Computed values

At the MACE-MPA-0 (machine-learned potential) level, rutile NbO₂ [P4₂/mnm, tetragonal] shows a unit-cell volume of 73.36 Å³ and a number of atoms in the cell of 6.
According to r²SCAN, WMo3B4 [Amm2] has a volume of the conventional unit cell of 165.0 Å³, a number of formula units Z of 2 and a volume per atom of 10.31 Å³.
At the r²SCAN level, orthorhombic YBr₃ [Pmmn, orthorhombic] shows a conventional cell volume (Z = 2) of 279.6 Å³.
At the PBEsol level, Zn2TeS [P-4m2] shows a unit cell volume of 92.90 Å³ and a number of atoms in the cell of 4.
According to PBE, hexagonal CoFe₃Sc₂ [P6₃/mmc, hexagonal] has a unit cell volume of 169.4 Å³ and a number of formula units Z of 2.
At the MACE-MPA-0 (machine-learned potential) level, SrSm [R-3m] shows a unit-cell volume (hexagonal axes) of 250.8 Å³ and a number of formula units Z of 3.
According to SevenNet-l3i5 (machine-learned potential), monoclinic Sn₄Pt₄PdNi₃ [Cm, monoclinic] has a conventional cell volume (24 atoms) of 404.1 Å³ and a volume per atom of 16.84 Å³.
According to PET-MAD-S 1.6 (machine-learned potential), InAl2N3 [Cc] has a volume of the unit cell of 285.7 Å³ and a number of formula units Z of 4.
According to r2SCAN+rVV10, orthorhombic Ga₂CdCl₄ [Pbam, orthorhombic] has a conventional cell volume (Z = 2) of 373.0 Å³ and a volume per atom of 26.64 Å³.
At the r2SCAN+D3(BJ)-ATM level, Nb4Pd3 [P6/mmm] shows a unit cell volume (7 atoms) of 115.6 Å³.
At the EAM (force field) level, orthorhombic Ni₂Pt₃Co [Cmmm, orthorhombic] shows a cell volume (24 atoms) of 304.8 Å³.
At the r²SCAN level, K3ZrIr2O9 [P63/mmc] shows a volume of the conventional unit cell of 410.7 Å³, a number of atoms in the cell of 30 and a volume per atom of 13.69 Å³.
According to r2SCAN+D3(BJ)-ATM, YGaV2O8 [I-4] has a unit-cell volume (Z = 2) of 256.8 Å³.
At the OFR2 level, orthorhombic ZrGe₂ [Fddd, orthorhombic] shows a unit-cell volume of 427.5 Å³ and a number of atoms in the cell of 24.
At the PBE0 level, tetragonal CrSrO₂ [P4/mmm, tetragonal] shows a volume of the conventional unit cell of 54.40 Å³ and a number of atoms in the cell of 4.
At the HSEsol level, triclinic Ga₄Mg₇PbAg₄Se₁₆ [P1, triclinic] shows a cell volume V (Z = 1) of 820.5 Å³.
At the PBEsol level, orthorhombic Al₆CoRu₅ [Cmmm, orthorhombic] shows a unit cell volume (Z = 2) of 309.4 Å³ and a volume per atom of 12.89 Å³.
At the HSE06 level, monoclinic Ti₂Si₂O₇ [C2/m, monoclinic] shows a unit-cell volume of 242.2 Å³, a number of atoms in the cell of 22 and a volume per atom of 11.01 Å³.
At the r²SCAN level, ScNb2Zn2 [I4/mmm] shows a unit cell volume (Z = 2) of 176.7 Å³ and a volume per atom of 17.67 Å³.
At the HSE06 level, Tl2PBi [I-42d] shows a conventional cell volume (16 atoms) of 533.8 Å³.
At the PW91 level, rhombohedral WNiF₆ [R-3, rhombohedral] (remark: doubtful) shows a unit-cell volume (hexagonal axes) of 327.5 Å³ and a number of formula units Z of 3.
At the r2SCAN+U level, rhombohedral Mn₃Ag₄O₈ [R32, rhombohedral] shows a conventional cell volume (hexagonal axes, Z = 12) of 2119 Å³.
According to LDA, hexagonal BN [P-6m2, hexagonal] has a cell volume V (4 atoms) of 34.45 Å³ and a volume per atom of 8.612 Å³.
According to r2SCAN+D4, AgAuCl4 [C2/c] has a unit-cell volume (Z = 4) of 584.2 Å³ and a volume per atom of 24.34 Å³.